We ran PET-OMat-S (machine-learned potential) on rhombohedral Co4Sn (R-3m, rhombohedral) and found that its cell volume V (hexagonal axes) is 201.6 Å³ and its number of atoms in the cell is 15.

When hexagonal Mg3ZnO4 (P-6m2, hexagonal) is calculated with rigid-ion Morse (force field), the cell volume V is 89.25 Å³ and the number of formula units Z is 1.

When tetragonal GeS2 (P4_2/nmc, tetragonal) is calculated with PBE+D3(BJ), the cell volume V is 131.1 Å³ and the number of formula units Z is 2.

We ran DFT (PBEsol) on orthorhombic BaCaIrAgN (Imma, orthorhombic) and found that its cell volume V is 432.3 Å³ and its number of formula units Z is 4.

We ran DFT (r2SCAN) on tetragonal ThSb2 (P4/nmm, tetragonal) and found that its cell volume V (6 atoms) is 179.0 Å³.

When rhombohedral HfTaSi2 (R-3m, rhombohedral) is calculated with DFT (PBEsol), the cell volume V (hexagonal axes) is 210.4 Å³ and the number of atoms in the cell is 12.

When rhombohedral Hf3O2 (R-3c, rhombohedral) is calculated with DFT (r2SCAN), the cell volume V (hexagonal axes, 30 atoms) is 416.1 Å³.

When tetragonal La5BiAs4 (I4/mmm, tetragonal) is calculated with r2SCAN+rVV10, the cell volume V (20 atoms) is 616.6 Å³.